## MgPd3Al2 [P4/mmm], (103) face, Pd-terminated, with MgPdAl2 beneath
r²SCAN results
work function Φ: 4.6 eV

## Sr5Bi3 [P63/mcm], (10-10) surface, ending in SrBi over Sr
r2SCAN+rVV10 results
work function Φ: 2.8 eV

## Hf2Pt2GaBi, film with its surfaces parallel to the (110) planes, ~9 Å thick
PBEsol results
work function Φ: 4.1 eV

## La5Co2 [C2/c], (001) surface, ending in La over La and La
r²SCAN results
work function Φ: 2.6 eV

## Y2AlGe3 [Pnma], (211) face
r²SCAN results
work function Φ: 3.8 eV

## SnSeTe, 2D form
r²SCAN results
work function Φ: 5.6 eV

## CaPdAgGe2 [I-4m2], (001) face, terminated by a half layer of Ge, with PdAg beneath
r²SCAN results
work function Φ: 4.4 eV

## anticotunnite Mg2Si, (001) face, film 12.0 angstroms in thickness
optB86b-vdW results
work function Φ: 3.8 eV

## BaAlGe [P6_3/mmc], (10-12) face
r²SCAN results
work function Φ: 3.1 eV

## TaS2, 2D form
r²SCAN results
work function Φ: 6.1 eV

## Ti5Ir6Zn [Immm], (001) face, film 18.5 angstroms in thickness
HSE06 results
work function Φ: 4.7 eV

## Cs2Au3 [Immm], (011) face
r2SCAN+rVV10 results
work function Φ: 1.7 eV

## delta′-Ti2N, (101) face
r²SCAN results
work function Φ: 2.9 eV

## perovskite Ti3AlN, (111) face, Ti3Al-terminated, with N beneath
r²SCAN results
work function Φ: 4.5 eV

## CoGa3 [P4_2/mnm], (001) face, terminated by a half layer of Ga, with Ga beneath
r²SCAN results
work function Φ: 4.2 eV

## TaMoN [Cm], (010) face, film 4.4 angstroms in thickness
PBEsol results
work function Φ: 3.8 eV